Simulation summary

- tetragonal In2AlBi3 (space group I-4m2, No. 119), temperature: 300, mass of: Bi, mass: 121.8: Boltzmann equation in r2SCAN+rVV10, with Bi's mass set to 121.8 mean width of the phonons, as a share of their frequency, at 300 K by the Boltzmann equation in r2SCAN, with one element's mass changed 1.25 %, share of the lattice thermal conductivity that is tunnelling between modes at 300 K by the Boltzmann equation in r2SCAN, with one element's mass changed 1.30 %, share of the heat-carrying phonons' scattering that is by four-phonon collisions at 300 K by the Boltzmann equation in r2SCAN, with one element's mass changed 34.4 %, free path beyond which half of the heat is carried at 300 K by the Boltzmann equation in r2SCAN, with one element's mass changed 84.5 nm